First-principles data

Crystal  Space group  System  Method  Result
Cs2U2O7  C2/m, No. 12  -  GGA-PBEsol  magnetization M 0.00 μ_B/atom
antifluorite Na2Te  -  +1.6% axial strain in the [110] direction  GGA-PBEsol  polycrystalline longitudinal sound velocity 3.426 km/s; isotropic aggregate V_S 1.959 km/s; Debye temperature from elastic constants 204.3 K
BaMg2Zn2  I4/mmm, No. 139  -  r2SCAN meta-GGA  V/N 26.0 Å³/atom
Cu3S8  R-3, No. 148  -  r2SCAN meta-GGA  formation energy -0.07 eV/atom
Li5Cr2RuO8  C2  -  a test of r2SCAN's magnetic order (no splitting calculated)  HSE06 mean altermagnetic band splitting 0.000 eV
MgZnO2  R3m  +2.25% uniaxial strain along [11-20]  PET-OMat-S (machine-learned potential)  V/N 12.4 Å³/atom
HfOsSi  Pnma, No. 62  -  r2SCAN meta-GGA  crystallographic density D_x 13.87 g/cm3; formation energy with respect to competing phases 9 meV/atom; cohesive energy 7.28 eV/atom; DOS at the Fermi level 0.07 per eV per atom
Ge3SiAs4Se4  Pnn2  -  r2SCAN+rVV10  minimum optical phonon frequency at q = 0 25 cm^-1; wavenumber of the highest vibrational mode at the Brillouin zone center with TO–LO splitting 441 cm^-1